{"formula": "CuPt2S4", "sg": "P2/m", "xc": "r2SCAN meta-GGA", "heat capacity Cv at 50 K [J/(mol K)]": 35.0, "heat capacity Cv at 100 K [J/(mol K)]": 81.9, "heat capacity Cv at 200 K [J/(mol K)]": 135.8, "heat capacity Cv at 298 K [J/(mol K)]": 154.7, "heat capacity Cv at 600 K [J/(mol K)]": 169.4, "heat capacity Cv at 1000 K [J/(mol K)]": 172.9}
{"formula": "Zr(AsO4)F", "sg": "C2/m", "xc": "r2SCAN meta-GGA", "heat capacity Cv at 50 K [J/(mol K)]": 18.2, "heat capacity Cv at 100 K [J/(mol K)]": 54.6, "heat capacity Cv at 200 K [J/(mol K)]": 103.6, "heat capacity Cv at 298 K [J/(mol K)]": 128.1, "heat capacity Cv at 600 K [J/(mol K)]": 158.2, "heat capacity Cv at 1000 K [J/(mol K)]": 168.0}
{"formula": "Cs2AgInCl6 double perovskite", "xc": "r2SCAN+rVV10", "heat capacity Cv at 50 K [J/(mol K)]": 127, "heat capacity Cv at 100 K [J/(mol K)]": 193, "heat capacity Cv at 200 K [J/(mol K)]": 231, "heat capacity Cv at 298 K [J/(mol K)]": 241, "heat capacity Cv at 600 K [J/(mol K)]": 247, "heat capacity Cv at 1000 K [J/(mol K)]": 249}
{"formula": "Li2ZnSnS4", "sg": "Pc", "xc": "r2SCAN meta-GGA", "heat capacity Cv at 50 K [J/(mol K)]": 42.4, "heat capacity Cv at 100 K [J/(mol K)]": 91.2, "heat capacity Cv at 200 K [J/(mol K)]": 152.8, "heat capacity Cv at 298 K [J/(mol K)]": 175.2, "heat capacity Cv at 600 K [J/(mol K)]": 192.8, "heat capacity Cv at 1000 K [J/(mol K)]": 196.8}
{"formula": "Mn2SnSe4", "sg": "Pnma", "xc": "r2SCAN+rVV10", "heat capacity Cv at 50 K [J/(mol K)]": 70.0, "heat capacity Cv at 100 K [J/(mol K)]": 126.7, "heat capacity Cv at 200 K [J/(mol K)]": 159.6, "heat capacity Cv at 298 K [J/(mol K)]": 167.3, "heat capacity Cv at 600 K [J/(mol K)]": 172.9, "heat capacity Cv at 1000 K [J/(mol K)]": 173.6}
{"formula": "GeAs2O7", "sg": "P-1", "xc": "r2SCAN meta-GGA", "heat capacity Cv at 50 K [J/(mol K)]": 22, "heat capacity Cv at 100 K [J/(mol K)]": 65, "heat capacity Cv at 200 K [J/(mol K)]": 132, "heat capacity Cv at 298 K [J/(mol K)]": 172, "heat capacity Cv at 600 K [J/(mol K)]": 222, "heat capacity Cv at 1000 K [J/(mol K)]": 238}
{"formula": "BaNp(PO4)2", "sg": "C2/c", "xc": "r2SCAN meta-GGA", "heat capacity Cv at 50 K [J/(mol K)]": 43, "heat capacity Cv at 100 K [J/(mol K)]": 96, "heat capacity Cv at 200 K [J/(mol K)]": 163, "heat capacity Cv at 298 K [J/(mol K)]": 204, "heat capacity Cv at 600 K [J/(mol K)]": 262, "heat capacity Cv at 1000 K [J/(mol K)]": 284}
{"formula": "CaZnPF", "sg": "P4/nmm", "xc": "r2SCAN meta-GGA", "heat capacity Cv at 50 K [J/(mol K)]": 18.8, "heat capacity Cv at 100 K [J/(mol K)]": 50.8, "heat capacity Cv at 200 K [J/(mol K)]": 81.2, "heat capacity Cv at 298 K [J/(mol K)]": 90.4, "heat capacity Cv at 600 K [J/(mol K)]": 97.2, "heat capacity Cv at 1000 K [J/(mol K)]": 98.8}
{"formula": "Na2AgSb", "sg": "Cmcm", "xc": "r2SCAN+rVV10", "heat capacity Cv at 50 K [J/(mol K)]": 47.2, "heat capacity Cv at 100 K [J/(mol K)]": 78.4, "heat capacity Cv at 200 K [J/(mol K)]": 93.6, "heat capacity Cv at 298 K [J/(mol K)]": 96.8, "heat capacity Cv at 600 K [J/(mol K)]": 99.2, "heat capacity Cv at 1000 K [J/(mol K)]": 99.6}
{"formula": "Sr3IrO6", "sg": "R-3", "xc": "r2SCAN meta-GGA", "heat capacity Cv at 50 K [J/(mol K)]": 39, "heat capacity Cv at 100 K [J/(mol K)]": 96, "heat capacity Cv at 200 K [J/(mol K)]": 168, "heat capacity Cv at 298 K [J/(mol K)]": 203, "heat capacity Cv at 600 K [J/(mol K)]": 236, "heat capacity Cv at 1000 K [J/(mol K)]": 244}
{"formula": "ZrSn2O6", "sg": "P-31m", "xc": "r2SCAN meta-GGA", "heat capacity Cv at 50 K [J/(mol K)]": 18.9, "heat capacity Cv at 100 K [J/(mol K)]": 60.3, "heat capacity Cv at 200 K [J/(mol K)]": 130.5, "heat capacity Cv at 298 K [J/(mol K)]": 169.2, "heat capacity Cv at 600 K [J/(mol K)]": 207.9, "heat capacity Cv at 1000 K [J/(mol K)]": 217.8}
{"formula": "β-LaSc3(BO3)4", "sg": "R32", "xc": "r2SCAN meta-GGA", "heat capacity Cv at 50 K [J/(mol K)]": 40, "heat capacity Cv at 100 K [J/(mol K)]": 122, "heat capacity Cv at 200 K [J/(mol K)]": 244, "heat capacity Cv at 298 K [J/(mol K)]": 318, "heat capacity Cv at 600 K [J/(mol K)]": 424, "heat capacity Cv at 1000 K [J/(mol K)]": 468}
{"formula": "MnSbO4", "sg": "Cmmm", "xc": "r2SCAN+U", "heat capacity Cv at 50 K [J/(mol K)]": 10.8, "heat capacity Cv at 100 K [J/(mol K)]": 37.8, "heat capacity Cv at 200 K [J/(mol K)]": 82.2, "heat capacity Cv at 298 K [J/(mol K)]": 108.6, "heat capacity Cv at 600 K [J/(mol K)]": 136.8, "heat capacity Cv at 1000 K [J/(mol K)]": 144.6}
{"formula": "CuCo2(PO4)2", "sg": "P-1", "xc": "r2SCAN+U", "heat capacity Cv at 50 K [J/(mol K)]": 30, "heat capacity Cv at 100 K [J/(mol K)]": 88, "heat capacity Cv at 200 K [J/(mol K)]": 169, "heat capacity Cv at 298 K [J/(mol K)]": 217, "heat capacity Cv at 600 K [J/(mol K)]": 283, "heat capacity Cv at 1000 K [J/(mol K)]": 308}
{"formula": "Co2B2O5", "sg": "P-1", "xc": "r2SCAN+U", "heat capacity Cv at 50 K [J/(mol K)]": 17.1, "heat capacity Cv at 100 K [J/(mol K)]": 56.7, "heat capacity Cv at 200 K [J/(mol K)]": 110.7, "heat capacity Cv at 298 K [J/(mol K)]": 142.2, "heat capacity Cv at 600 K [J/(mol K)]": 189.9, "heat capacity Cv at 1000 K [J/(mol K)]": 209.7}
{"formula": "RhZn", "sg": "Pm-3m", "xc": "r2SCAN meta-GGA", "heat capacity Cv at 50 K [J/(mol K)]": 12.6, "heat capacity Cv at 100 K [J/(mol K)]": 31.2, "heat capacity Cv at 200 K [J/(mol K)]": 43.8, "heat capacity Cv at 298 K [J/(mol K)]": 47.0, "heat capacity Cv at 600 K [J/(mol K)]": 49.2, "heat capacity Cv at 1000 K [J/(mol K)]": 49.6}
{"formula": "BiCoIrO6", "sg": "P4_2nm", "xc": "r2SCAN+U", "heat capacity Cv at 50 K [J/(mol K)]": 26.1, "heat capacity Cv at 100 K [J/(mol K)]": 71.1, "heat capacity Cv at 200 K [J/(mol K)]": 136.8, "heat capacity Cv at 298 K [J/(mol K)]": 172.8, "heat capacity Cv at 600 K [J/(mol K)]": 208.8, "heat capacity Cv at 1000 K [J/(mol K)]": 218.7}
{"formula": "Ba3Sb2", "sg": "P-3m1", "xc": "r2SCAN+rVV10", "heat capacity Cv at 50 K [J/(mol K)]": 83.0, "heat capacity Cv at 100 K [J/(mol K)]": 111.5, "heat capacity Cv at 200 K [J/(mol K)]": 121.0, "heat capacity Cv at 298 K [J/(mol K)]": 123.0, "heat capacity Cv at 600 K [J/(mol K)]": 124.5, "heat capacity Cv at 1000 K [J/(mol K)]": 124.5}
{"formula": "BaZnO2", "sg": "P3_121", "xc": "r2SCAN meta-GGA", "heat capacity Cv at 50 K [J/(mol K)]": 23.6, "heat capacity Cv at 100 K [J/(mol K)]": 50.0, "heat capacity Cv at 200 K [J/(mol K)]": 75.6, "heat capacity Cv at 298 K [J/(mol K)]": 86.4, "heat capacity Cv at 600 K [J/(mol K)]": 96.0, "heat capacity Cv at 1000 K [J/(mol K)]": 98.4}
{"formula": "LaAuO2", "sg": "Immm", "xc": "r2SCAN meta-GGA", "heat capacity Cv at 50 K [J/(mol K)]": 27.2, "heat capacity Cv at 100 K [J/(mol K)]": 49.6, "heat capacity Cv at 200 K [J/(mol K)]": 74.0, "heat capacity Cv at 298 K [J/(mol K)]": 85.2, "heat capacity Cv at 600 K [J/(mol K)]": 95.6, "heat capacity Cv at 1000 K [J/(mol K)]": 98.0}
{"formula": "CH3KO4S", "sg": "P2_1/c", "xc": "r2SCAN+rVV10", "heat capacity Cv at 50 K [J/(mol K)]": 38, "heat capacity Cv at 100 K [J/(mol K)]": 73, "heat capacity Cv at 200 K [J/(mol K)]": 108, "heat capacity Cv at 298 K [J/(mol K)]": 131, "heat capacity Cv at 600 K [J/(mol K)]": 179, "heat capacity Cv at 1000 K [J/(mol K)]": 210}
{"formula": "LiCrMo2O8", "sg": "P-1", "xc": "r2SCAN+U", "heat capacity Cv at 50 K [J/(mol K)]": 35, "heat capacity Cv at 100 K [J/(mol K)]": 94, "heat capacity Cv at 200 K [J/(mol K)]": 175, "heat capacity Cv at 298 K [J/(mol K)]": 218, "heat capacity Cv at 600 K [J/(mol K)]": 270, "heat capacity Cv at 1000 K [J/(mol K)]": 288}
{"formula": "La3MnS6", "sg": "Cmc21", "xc": "r2SCAN+rVV10", "heat capacity Cv at 50 K [J/(mol K)]": 74, "heat capacity Cv at 100 K [J/(mol K)]": 154, "heat capacity Cv at 200 K [J/(mol K)]": 215, "heat capacity Cv at 298 K [J/(mol K)]": 233, "heat capacity Cv at 600 K [J/(mol K)]": 245, "heat capacity Cv at 1000 K [J/(mol K)]": 248}
{"formula": "SrInAsO", "sg": "P63mc", "xc": "r2SCAN meta-GGA", "heat capacity Cv at 50 K [J/(mol K)]": 31.2, "heat capacity Cv at 100 K [J/(mol K)]": 60.0, "heat capacity Cv at 200 K [J/(mol K)]": 83.6, "heat capacity Cv at 298 K [J/(mol K)]": 91.2, "heat capacity Cv at 600 K [J/(mol K)]": 97.6, "heat capacity Cv at 1000 K [J/(mol K)]": 98.8}
{"formula": "Cu(NO3)2", "sg": "P-1", "xc": "r2SCAN+rVV10", "heat capacity Cv at 50 K [J/(mol K)]": 26.1, "heat capacity Cv at 100 K [J/(mol K)]": 65.7, "heat capacity Cv at 200 K [J/(mol K)]": 109.8, "heat capacity Cv at 298 K [J/(mol K)]": 136.8, "heat capacity Cv at 600 K [J/(mol K)]": 184.5, "heat capacity Cv at 1000 K [J/(mol K)]": 207.0}
{"formula": "GaHf3N2", "sg": "P6_3/mmc", "xc": "r2SCAN meta-GGA", "heat capacity Cv at 50 K [J/(mol K)]": 34.2, "heat capacity Cv at 100 K [J/(mol K)]": 73.8, "heat capacity Cv at 200 K [J/(mol K)]": 109.8, "heat capacity Cv at 298 K [J/(mol K)]": 126.6, "heat capacity Cv at 600 K [J/(mol K)]": 142.8, "heat capacity Cv at 1000 K [J/(mol K)]": 147.0}
{"formula": "Y10Mn13C18", "sg": "I-43m", "xc": "r2SCAN meta-GGA", "heat capacity Cv at 50 K [J/(mol K)]": 94, "heat capacity Cv at 100 K [J/(mol K)]": 324, "heat capacity Cv at 200 K [J/(mol K)]": 627, "heat capacity Cv at 298 K [J/(mol K)]": 779, "heat capacity Cv at 600 K [J/(mol K)]": 943, "heat capacity Cv at 1000 K [J/(mol K)]": 992}
{"formula": "LiSmO2", "sg": "P21/c", "xc": "r2SCAN meta-GGA", "heat capacity Cv at 50 K [J/(mol K)]": 10.8, "heat capacity Cv at 100 K [J/(mol K)]": 30.8, "heat capacity Cv at 200 K [J/(mol K)]": 62.8, "heat capacity Cv at 298 K [J/(mol K)]": 78.8, "heat capacity Cv at 600 K [J/(mol K)]": 93.6, "heat capacity Cv at 1000 K [J/(mol K)]": 97.6}
{"formula": "α-SrSiO3", "xc": "r2SCAN meta-GGA", "heat capacity Cv at 50 K [J/(mol K)]": 15.5, "heat capacity Cv at 100 K [J/(mol K)]": 40.5, "heat capacity Cv at 200 K [J/(mol K)]": 70.0, "heat capacity Cv at 298 K [J/(mol K)]": 87.0, "heat capacity Cv at 600 K [J/(mol K)]": 110.5, "heat capacity Cv at 1000 K [J/(mol K)]": 119.0, "observed": "heat capacity 21.16 cal/(mol K) (298 K)"}
{"formula": "La3MoO6", "sg": "R-3", "xc": "r2SCAN+U", "heat capacity Cv at 50 K [J/(mol K)]": 38, "heat capacity Cv at 100 K [J/(mol K)]": 100, "heat capacity Cv at 200 K [J/(mol K)]": 178, "heat capacity Cv at 298 K [J/(mol K)]": 211, "heat capacity Cv at 600 K [J/(mol K)]": 239, "heat capacity Cv at 1000 K [J/(mol K)]": 245}
{"formula": "Pt5ZnAs", "sg": "P4/mmm", "xc": "r2SCAN meta-GGA", "heat capacity Cv at 50 K [J/(mol K)]": 75.6, "heat capacity Cv at 100 K [J/(mol K)]": 132.3, "heat capacity Cv at 200 K [J/(mol K)]": 161.7, "heat capacity Cv at 298 K [J/(mol K)]": 168.7, "heat capacity Cv at 600 K [J/(mol K)]": 172.9, "heat capacity Cv at 1000 K [J/(mol K)]": 174.3}
{"formula": "Li2CaGeO4", "sg": "I-42m", "xc": "r2SCAN meta-GGA", "heat capacity Cv at 50 K [J/(mol K)]": 15.2, "heat capacity Cv at 100 K [J/(mol K)]": 50.4, "heat capacity Cv at 200 K [J/(mol K)]": 111.2, "heat capacity Cv at 298 K [J/(mol K)]": 146.4, "heat capacity Cv at 600 K [J/(mol K)]": 182.4, "heat capacity Cv at 1000 K [J/(mol K)]": 192.8}